DFT results

According to HSE06 hybrid DFT, Bi7La9O16Se8 (Amm2) has a unit-cell volume (80 atoms) of 1561 Å³. According to OFR2, rocksalt NV has a unit-cell volume of 68.40 Å³, a number of atoms in the cell of 8 and a volume per atom of 8.550 Å³. At the r2SCAN meta-GGA level, InPd3Sn2 (Cmmm) shows a unit-cell volume (Z = 2) of 244.7 Å³. According to DFT (PBEsol), CuLiO (Cmcm) has a unit-cell volume of 150.0 Å³ and a number of atoms in the cell of 12. According to r2SCAN meta-GGA, O9Ta3Y (Pnma) has a unit-cell volume of 605.3 Å³ and a number of formula units Z of 4. At the DFT (PBEsol) level, Ba2ScRuO6 (Fm-3m) (remark: not the ground state) shows a unit-cell volume (Z = 4) of 527.7 Å³. At the revPBE level, CGe2Si2Sn (P3m1) shows a unit-cell volume (Z = 1) of 122.6 Å³ and a volume per atom of 20.43 Å³. At the r2SCAN meta-GGA level, Ca2K3O6Pd (C2/m) shows a unit-cell volume (24 atoms) of 352.3 Å³.